Calculated properties

Within r²SCAN, Nb$_4$Ta$_5$Zr (P4/mmm) is found to have an E$_{hull}$ of 49 meV per atom, a cohesive energy (E$_{coh}$) of 7.08 eV/atom, a DOS(E$_F$) of 1.29 per eV per atom, a bare Sommerfeld coefficient of 30.4 mJ/(mol K²), a density ρ of 12.25 g/cm^3 and a DFT+SOC formation energy of 0.042 eV/atom. Within r²SCAN, Au$_2$PuSi$_2$ (I4/mmm) is found to have an E$_{hull}$ of 0.0 meV per atom, a cohesive energy (E$_{coh}$) of 4.41 eV/atom, a DOS(E$_F$) of 0.68 per eV per atom, a bare Sommerfeld coefficient of 8.00 mJ/(mol K²), a density ρ of 12.32 g/cm^3 and a DFT+SOC formation energy of -0.525 eV/atom. Within r²SCAN, Sc$_4$NTe$_3$ (Cmmm) is found to have an E$_{hull}$ of 236 meV per atom, a cohesive energy (E$_{coh}$) of 4.78 eV/atom, a DOS(E$_F$) of 0.59 per eV per atom, a bare Sommerfeld coefficient of 11.20 mJ/(mol K²), a density ρ of 5.49 g/cm^3 and a DFT+SOC formation energy of -1.308 eV/atom. Within r²SCAN, BiMg$_2$O$_6$P (Pnma) is found to have a vibrational contribution to the entropy at 50 K of 15 J/(mol K), a vibrational contribution to the entropy at 100 K of 47 J/(mol K), a vibrational contribution to the entropy at 200 K of 118 J/(mol K), a vibrational contribution to the entropy at 298 K of 180 J/(mol K), a vibrational contribution to the entropy at 600 K of 321 J/(mol K) and a vibrational contribution to the entropy at 1000 K of 439 J/(mol K). AuBa$_2$N (R$\bar{3}$m) was studied in PBEsol, where its lowest zone-center optical phonon frequency (negative if imaginary) equals 54.63 cm⁻¹, its mean coefficient of linear thermal expansion at T = 300 K equals 11.04 ppm/°C, its heat-capacity-weighted average of the mode Grüneisen parameters at 300 K equals 0.954, its constant-pressure heat capacity (Cp) at 300 K equals 96.92 J/(mol K) and its 298.15 K entropy equals 188.40 J/(mol K). BaRhB$_2$O$_6$ (R$\bar{3}$) was studied in r²SCAN, where its vibrational contribution to the entropy at 50 K equals 16 J/(mol K), its vibrational contribution to the entropy at 100 K equals 50 J/(mol K), its vibrational contribution to the entropy at 200 K equals 118 J/(mol K), its vibrational contribution to the entropy at 298 K equals 175 J/(mol K), its vibrational contribution to the entropy at 600 K equals 308 J/(mol K) and its vibrational contribution to the entropy at 1000 K equals 423 J/(mol K). Co2Cu2Al (I4/mmm) was studied in PBEsol+DMFT, where its electronic specific heat coefficient equals 27.570 mJ/(mol K²). Gd2TeI2 (R-3m) was studied in r²SCAN+rVV10, where its E$_{hull}$ equals 35 meV per atom, its cohesive energy (E$_{coh}$) equals 4.33 eV/atom, its DOS(E$_F$) equals 0.32 per eV per atom, its bare Sommerfeld coefficient equals 3.80 mJ/(mol K²), its density ρ equals 6.65 g/cm^3 and its DFT+SOC formation energy equals -1.519 eV/atom. Within r²SCAN, Ni$_4$TiHf$_2$As$_4$ (Pm) is found to have an E$_{hull}$ of 24 meV per atom, a cohesive energy (E$_{coh}$) of 5.08 eV/atom, a DOS(E$_F$) of 0.19 per eV per atom, a bare Sommerfeld coefficient of 4.8 mJ/(mol K²), a density ρ of 9.21 g/cm^3 and a DFT+SOC formation energy of -0.762 eV/atom. Within PBEsol+DMFT, the (010) surface of FeBaN$_3$ (C2/m) (film thickness 6.6 Å) is found to have an electronic specific heat coefficient of 12.620 mJ/(mol K²). Al$_6$AgPd$_5$ (P2/m) was studied in r²SCAN, where its E$_{hull}$ equals 49 meV per atom, its cohesive energy (E$_{coh}$) equals 4.49 eV/atom, its DOS(E$_F$) equals 0.27 per eV per atom, its bare Sommerfeld coefficient equals 7.7 mJ/(mol K²) and its density ρ equals 7.66 g/cm^3. AlCu$_2$BS$_4$ (I$\bar{4}$) was studied in r²SCAN, quasi-harmonic to first order, at constant pressure, with the electrons' part, if any, where its heat capacity at constant pressure at 300 K (r2SCAN) equals 166.4 J/(mol K). CoTl$_3$Cl$_6$ (Cmc2$_1$) was studied in r²SCAN+U+rVV10, where its E$_{hull}$ equals 124 meV per atom, its DOS(E$_F$) equals 0.46 per eV per atom, its bare Sommerfeld coefficient equals 10.8 mJ/(mol K²), its density ρ equals 4.98 g/cm^3 and its DFT+SOC formation energy equals -0.923 eV/atom. Co$_5$LiSe$_8$ (F$\bar{4}$3m) was studied in r²SCAN, where its E$_{hull}$ equals 18 meV per atom, its cohesive energy (E$_{coh}$) equals 3.68 eV/atom, its DOS(E$_F$) equals 0.31 per eV per atom, its bare Sommerfeld coefficient equals 10.1 mJ/(mol K²) and its density ρ equals 6.14 g/cm^3. amorphous Ge20Se71S9 was studied in r²SCAN+rVV10 (remark: a learned potential made the glass), where its vibrational entropy at 300 K equals 4.86 k_B per atom and its zero-point energy equals 29.1 meV per atom. Within r²SCAN, Ga$_4$CaO$_7$ (Pmn2$_1$) is found to have a vibrational contribution to the entropy at 50 K of 26 J/(mol K), a vibrational contribution to the entropy at 100 K of 78 J/(mol K), a vibrational contribution to the entropy at 200 K of 175 J/(mol K), a vibrational contribution to the entropy at 298 K of 256 J/(mol K), a vibrational contribution to the entropy at 600 K of 433 J/(mol K) and a vibrational contribution to the entropy at 1000 K of 577 J/(mol K). Within PBEsol+DMFT, B2 RuTi (Pm$\bar{3}$m) is found to have an electronic specific heat coefficient of 1.318 mJ/(mol K²). HgSr$_3$F$_8$ (Pm$\bar{3}$m) was studied in PBEsol, where its average electronic part of the relative permittivity equals 2.569, its mean coefficient of linear thermal expansion at T = 300 K equals 20.16 ppm/°C, its heat-capacity-weighted average of the mode Grüneisen parameters at 300 K equals 1.981, its constant-pressure heat capacity (Cp) at 300 K equals 283.3 J/(mol K), its 298.15 K entropy equals 351.5 J/(mol K) and its n$_{avg}$ (long-wavelength limit, mean over directions) equals 1.603. Within PBEsol+DMFT, Co$_2$Mn$_2$TiZr (Imm2) is found to have an electronic specific heat coefficient of 33.978 mJ/(mol K²). Within PBEsol+DMFT, a 2D form of V$_2$S (P4/nmm) (2-layer-thick film) is found to have an electronic specific heat coefficient of 7.305 mJ/(mol K²). Within PBEsol+DMFT, ZrCo$_2$Si$_2$ (I4/mmm) is found to have an electronic specific heat coefficient of 7.400 mJ/(mol K²). amorphous Mo$_{0.72}$Ni$_{0.16}$Nb$_{0.12}$ was studied in r²SCAN (remark: a learned potential made the glass; some cells are partly ordered), where its Fermi-level density of states equals 0.85 per eV per atom and its noninteracting Sommerfeld coefficient equals 2.4 ×10⁻⁴ k_B/K per atom. Within r²SCAN+rVV10, BiSn$_2$Sr (P4/mmm) is found to have an E$_{hull}$ of 78 meV per atom, a cohesive energy (E$_{coh}$) of 3.29 eV/atom, a DOS(E$_F$) of 0.63 per eV per atom, a bare Sommerfeld coefficient of 5.96 mJ/(mol K²), a density ρ of 7.55 g/cm^3 and a DFT+SOC formation energy of -0.440 eV/atom. Ca2SnBi5 (Imm2) was studied in r²SCAN+rVV10, where its E$_{hull}$ equals 79 meV per atom, its cohesive energy (E$_{coh}$) equals 2.98 eV/atom, its DOS(E$_F$) equals 0.49 per eV per atom, its bare Sommerfeld coefficient equals 9.12 mJ/(mol K²), its density ρ equals 8.65 g/cm^3 and its DFT+SOC formation energy equals -0.402 eV/atom. NiNbZr (P2$_1$/m) was studied in r²SCAN, where its E$_{hull}$ equals 84 meV per atom, its cohesive energy (E$_{coh}$) equals 5.81 eV/atom, its DOS(E$_F$) equals 0.60 per eV per atom, its bare Sommerfeld coefficient equals 4.23 mJ/(mol K²) and its density ρ equals 7.82 g/cm^3. CrV3Se6 (R3) was studied in r²SCAN, where its E$_{hull}$ equals 53 meV per atom, its cohesive energy (E$_{coh}$) equals 4.18 eV/atom, its DOS(E$_F$) equals 0.69 per eV per atom, its bare Sommerfeld coefficient equals 16.2 mJ/(mol K²) and its density ρ equals 5.60 g/cm^3. Pt$_2$MnTi (I4/mmm) was studied in r²SCAN, harmonic, at constant volume, where its lattice specific heat at 298 K in the harmonic approximation (r2SCAN) equals 94.4 J/(mol K). Within r²SCAN, Mg$_3$La (Fm$\bar{3}$m) is found to have a constant-volume heat capacity at 50 K of 28.8 J/(mol K), a constant-volume heat capacity at 100 K of 64.4 J/(mol K), a constant-volume heat capacity at 200 K of 88.4 J/(mol K), a constant-volume heat capacity at 298 K of 94.4 J/(mol K), a constant-volume heat capacity at 600 K of 98.4 J/(mol K) and a constant-volume heat capacity at 1000 K of 99.2 J/(mol K). Within r²SCAN, harmonic, at constant volume, Ta4Nb2C5 (C2/m) is found to have a lattice specific heat at 298 K in the harmonic approximation (r2SCAN) of 204 J/(mol K). Within r²SCAN, Ti3Pd2 (P4/mmm) is found to have an E$_{hull}$ of 57 meV per atom, a cohesive energy (E$_{coh}$) of 4.89 eV/atom, a DOS(E$_F$) of 0.90 per eV per atom, a bare Sommerfeld coefficient of 10.65 mJ/(mol K²) and a density ρ of 7.49 g/cm^3. InBiS$_3$ (Pnma) was studied in r²SCAN+rVV10, where its constant-volume heat capacity at 50 K equals 38.5 J/(mol K), its constant-volume heat capacity at 100 K equals 75.0 J/(mol K), its constant-volume heat capacity at 200 K equals 106.5 J/(mol K), its constant-volume heat capacity at 298 K equals 116.0 J/(mol K), its constant-volume heat capacity at 600 K equals 122.5 J/(mol K) and its constant-volume heat capacity at 1000 K equals 124.0 J/(mol K). Within r²SCAN, Sc$_3$OS (Cmcm) is found to have an E$_{hull}$ of 77 meV per atom, a cohesive energy (E$_{coh}$) of 5.63 eV/atom, a DOS(E$_F$) of 0.42 per eV per atom, a bare Sommerfeld coefficient of 4.95 mJ/(mol K²) and a density ρ of 3.70 g/cm^3.